{"compound": "Rb₂Na₂TiSe₄", "space_group": "No. 21", "method": "r2SCAN+D3(BJ)", "orientationally averaged effective hole mass (harmonic average) [m0]": 1.208, "highest Γ-point phonon frequency of the simulation cell [cm⁻¹]": 351.1}
{"compound": "Cs₂K₂ZnBi₂", "space_group": "No. 166", "method": "r²SCAN", "orientationally averaged effective hole mass (harmonic average) [m0]": 1.363}
{"compound": "Sn₃Br₂I₄", "space_group": "No. 164", "method": "vdW-DF-cx", "orientationally averaged effective hole mass (harmonic average) [m0]": 2.932}
{"compound": "wolframite-type magnesium molybdate", "space_group": "No. 13", "method": "LDA", "remark": "doubtful", "orientationally averaged effective hole mass (harmonic average) [m0]": 2.922}
{"compound": "Sc2Sb4O8BrCl", "space_group": "I4/mmm", "method": "rSCAN", "orientationally averaged effective hole mass (harmonic average) [m0]": 0.716}
{"compound": "CdZn₆Se₇", "space_group": "No. 160", "method": "PBEsol", "orientationally averaged effective hole mass (harmonic average) [m0]": 0.336}
{"compound": "Rb2TeBrCl3I2", "space_group": "Cm", "method": "LAK", "orientationally averaged effective hole mass (harmonic average) [m0]": 1.162}
{"compound": "C₂₀H₁₄N₄", "space_group": "No. 2", "system": "external pressure of 3 GPa", "method": "r2SCAN+D3(BJ)", "orientationally averaged effective hole mass (harmonic average) [m0]": 1.549}
{"compound": "lithium gallium nitride", "space_group": "No. 206", "system": "(110) in-plane biaxial strain of -3%, no out-of-plane cell relaxation", "method": "r2SCAN+D3(BJ)", "orientationally averaged effective hole mass (harmonic average) [m0]": 0.747}
{"compound": "LaCl₂I", "space_group": "No. 11", "method": "SCAN+rVV10", "remark": "doubtful", "orientationally averaged effective hole mass (harmonic average) [m0]": 1.684}
{"compound": "Cs2TeSOF4", "space_group": "Cm", "method": "r2SCAN+D4", "remark": "doubtful", "orientationally averaged effective hole mass (harmonic average) [m0]": 4.613}
{"compound": "tetragonal strontium molybdate", "system": "external pressure of 8 GPa", "method": "HSE06", "remark": "doubtful", "orientationally averaged effective hole mass (harmonic average) [m0]": 2.239}